| Compound | Space group | Functional | Result |
|---|---|---|---|
| Zr4TiSn3O16 | Pmm2 | MACE-MPA-0 (machine-learned potential) | unit cell volume 306.4 Å³; number of atoms in the cell 24; volume per atom 12.77 Å³ |
| RbSn2Br5 | I4/mcm | HSE06 hybrid DFT | unit-cell volume (Z = 4) 1115 Å³ |